DFT results

* UPtAl (P6̄2m): DFT (LDA) (remark: other calculations of this phase find no net moment) total magnetic moment per formula unit 1.92 μB
* CaNi₂Ga (Fm3̄m): DFT (r2SCAN) magnetic moment 0.82 μB/formula unit